Calculated properties

monoclinic Pd₈Co₂Mn (C2/m) by DFT (r2SCAN) -> magnetic moment 0.99 μB/atom
tetragonal MnN (I4/mmm), (001) in-plane biaxial strain of +2% by PBEsol+SOC -> magnetic moment 0.00 μB/atom
trigonal Mn₂Na₁₄O₉ (P3̄) by r²SCAN+U -> magnetic moment 0.40 μB/atom
Mn2Pd12BiSb (I4/mmm), spins alternating (101) planes by MS0 -> magnetic moment 0.00 μB/atom
rhombohedral Cu₂AuNi (R3m) by AM05 (remark: doubtful) -> magnetic moment 0.08 μB/atom
Sr2Fe2P2N (C2/m) by DFT (r2SCAN) -> magnetic moment 0.00 μB/atom
hexagonal CdAuSm (P6̄2m) by DFT (r2SCAN) (remark: 4f moments left out) -> magnetic moment 0.00 μB/atom
Ni2FeSi (P4/mmm) by DFT (r2SCAN) -> magnetic moment 0.00 μB/atom
SrMn6As4 (P-6m2) by DFT (r2SCAN) -> magnetic moment 0.00 μB/atom
monoclinic Nb₂Gd₄Na₂K₂O₁₃ (C2/c) by DFT (r2SCAN) (remark: the magnetic order is undecided) -> magnetic moment 0.00 μB/atom
monoclinic MnTe₃ (P2₁/m) by hybrid DFT (HSE06) -> magnetic moment 0.68 μB/atom
V3As2 (C2/m) by DFT (r2SCAN) -> magnetic moment 0.00 μB/atom